First-principles data

1. Sr4AlTaO8 (Cmmm), neutral aluminum monovacancy (V_Al), in the aluminum-rich limit: r²SCAN unrelaxed formation energy 13.94 eV, change of net moment 3 μB
2. LaNiIn (P-62m), neutral lanthanum monovacancy (V_La), in the lanthanum-rich limit: r²SCAN unrelaxed formation energy 3.69 eV, change of net moment 0.0 μB
3. TiMnGe (P-62m), neutral Mn vacancy, Mn-rich: r²SCAN unrelaxed formation energy 1.80 eV, change of net moment -4.6 μB
4. CsRh5S8 (C2/m), neutral S vacancy, site 4i at 0.08 0 0.63, S-rich: r²SCAN unrelaxed formation energy 2.47 eV, change of net moment 0.0 μB